{"compound": "Nb3CrAl2C2", "space_group": "P3m1", "method": "HSEsol", "cell volume (Z = 1) [Å³]": 106.1, "volume per atom [Å³]": 13.26}
{"compound": "BeMg3Te4", "space_group": "P-43m", "method": "SevenNet-l3i5 (machine-learned potential)", "cell volume V [Å³]": 252.2, "number of atoms in the cell": 8}
{"compound": "CrSBr", "space_group": "Pmmn", "method": "vdW-DF-cx", "volume of the unit cell (Z = 2) [Å³]": 128.7}
{"compound": "NaCaP", "space_group": "F-43m", "method": "r2SCAN meta-GGA", "conventional cell volume (12 atoms) [Å³]": 307.6, "volume per atom [Å³]": 25.63}
{"compound": "RhTiSbO6", "space_group": "P312", "method": "r2SCAN meta-GGA", "unit cell volume [Å³]": 95.22, "number of atoms in the cell": 9}
{"compound": "La2SnO5", "space_group": "Pnma", "method": "HSE06 hybrid DFT", "conventional cell volume [Å³]": 491.5, "number of atoms in the cell": 32, "volume per atom [Å³]": 15.36}
{"compound": "BaSbS3", "space_group": "P21/c", "method": "vdW-DF-cx", "unit cell volume [Å³]": 526.8, "number of atoms in the cell": 20}
{"compound": "In2Al5GaTe4S4", "space_group": "Cm", "method": "HSE06+D3", "conventional cell volume [Å³]": 874.8, "number of formula units Z": 2}
{"compound": "orthorhombic LaBa2Cu3O7", "method": "MACE-MPA-0 (machine-learned potential)", "unit-cell volume [Å³]": 185.4, "number of formula units Z": 1}
{"compound": "CsCuCo2Cl6", "space_group": "C2/c", "method": "r²SCAN+U+rVV10", "cell volume V (40 atoms) [Å³]": 996.8}
{"compound": "As2Te3", "space_group": "C2/m", "method": "PBE+D3(BJ)", "unit cell volume [Å³]": 544.0, "number of atoms in the cell": 20}
{"compound": "Si7C3", "space_group": "R3m", "method": "GGA-PBE", "cell volume V (hexagonal axes, Z = 3) [Å³]": 404.7}
{"compound": "BaRaCaWO6", "space_group": "F-43m", "method": "GGA-PBEsol", "unit cell volume [Å³]": 595.5, "number of atoms in the cell": 40}
{"compound": "Cu13Al3", "space_group": "Amm2", "method": "r2SCAN meta-GGA", "cell volume (32 atoms) [Å³]": 382.7}
{"compound": "ZnSn2Sb2", "space_group": "C2", "method": "HSE06+D3", "conventional cell volume (Z = 12) [Å³]": 1847}
{"compound": "LaF3", "space_group": "P63cm", "method": "r2SCAN meta-GGA", "unit cell volume [Å³]": 328.1, "number of atoms in the cell": 24}
{"compound": "NaAlS2", "space_group": "Pbca", "method": "r²SCAN+rVV10", "unit cell volume (64 atoms) [Å³]": 1391}
{"compound": "LaNi2GaAs", "space_group": "P4/nmm", "method": "r2SCAN meta-GGA", "unit cell volume [Å³]": 169.9, "number of atoms in the cell": 10}
{"compound": "Mg2AsP7", "space_group": "P1", "method": "r2SCAN meta-GGA", "unit cell volume [Å³]": 202.0, "number of formula units Z": 1}
{"compound": "HgCdSeS", "space_group": "R3m", "method": "r2SCAN meta-GGA", "unit-cell volume (hexagonal axes) [Å³]": 328.9, "number of formula units Z": 3}
{"compound": "V4CN3", "space_group": "Cmmm", "method": "LAK", "conventional cell volume [Å³]": 143.4, "number of atoms in the cell": 16}
{"compound": "LaCuPt2Zn2", "space_group": "Cccm", "method": "r2SCAN meta-GGA", "unit-cell volume [Å³]": 418.0, "number of formula units Z": 4}
{"compound": "Na2Mn(SO4)F2", "space_group": "C2/c", "method": "r2SCAN meta-GGA", "unit cell volume [Å³]": 480.4, "number of formula units Z": 4, "volume per atom [Å³]": 12.01}
{"compound": "Rh2Ag", "space_group": "P-3m1", "method": "r2SCAN meta-GGA", "unit cell volume (3 atoms) [Å³]": 44.44}